DFT results

| compound | space group | theory | result |
|---|---|---|---|
| ZnTaNi2 | P4/mmm, tetragonal | PBEsol | atomic volume 12.7 Å³/atom |
| Ca4Cu5O10 | Cmme, orthorhombic | r2SCAN | atomic volume 12.2 Å³/atom |
| V(BF4)F | C2/c, monoclinic | r²SCAN+U | formation energy relative to the convex hull 26 meV/atom; calculated density 2.83 g cm⁻³ |
| Bi2FeSnO6 | P2_1/c, monoclinic | r²SCAN+U | ratio of bulk modulus to shear modulus 2.61; speed of sound (longitudinal) 5.04 km s⁻¹; transverse sound velocity 2.54 km s⁻¹; mean sound speed 2.85 km s⁻¹; Debye temperature (ΘD) 360 K; theoretical minimum κL 1.0 W/(m·K) |